Computed values

YTaN2O in P4mm (at 10 GPa) was studied in HSE12s+SOC, where its conduction-band effective mass equals 0.24 mₑ.
ZnSrO2 in Pna21 was studied in r2SCAN + SOC, where its valence-band spin splitting equals 4 meV and its CB spin splitting equals 0.00 meV.
CoIrF6 in R-3 was studied in r2SCAN+U, where its E_above_hull equals 0.0 meV/atom, its ρ equals 6.09 g cm⁻³ and its SOC-corrected formation energy equals -1.969 eV per atom.
Within rVV10, HfZrTaTeSe5 in Cm is found to have a heat of formation of -0.99 eV per atom.
La4BCl4 in C2/m was studied in r2SCAN+rVV10, where its ρλ along the worst axis equals 80.5 ×10⁻¹⁶ Ω m².
GaIn4Au3Sr2 in P-4m2 was studied in r2SCAN, where its wavelength of the reflectance dip equals 440 nm and its reflectance at the dip equals 47 %.
Within r2SCAN, ZnSrAsO in P-3m1 is found to have an average on-site IFC (Sr) of 129 N/m, an average on-site IFC (Zn) of 105 N/m, an average on-site IFC (As) of 146 N/m and an average on-site IFC (O) of 113 N/m.
Within r2SCAN, Sn3Ge in P2/c is found to have a volume per atom of 33.0 Å³ per atom.
a ZrSiS contact to ML SnO was studied in r2SCAN+rVV10, where its unrelaxed separation energy per unit area equals 0.250 J/m², its monolayer–substrate separation equals 3.38 Å, its contact work function equals 4.81 eV and its vacuum level shift on adding the 2D layer equals -0.133 eV.
Al2Ba3Ge2 in Immm was studied in r2SCAN, where its Ba RMS displacement per axis at 298 K equals 0.112 Å, its Al RMS displacement per axis at 298 K equals 0.107 Å and its Ge RMS displacement per axis at 298 K equals 0.108 Å.
Ga3Pd2Hf2 in C2/m was studied in r2SCAN, where its ε′(633 nm) equals 2.6 and its imaginary part of the relative permittivity at 633 nm equals 27.
Within PET-OMat-S (machine-learned potential), In2Ru2LaB in P4/mmm is found to have a modulus of rigidity (Hill average) of 78.31 GPa, a Young's modulus (Voigt–Reuss–Hill average) of 193.3 GPa, an elastic tensor component C11 of 267.2 GPa, an elastic tensor component C12 of 61.21 GPa, an elastic tensor component C13 of 62.49 GPa and an elastic tensor component C33 of 194.1 GPa.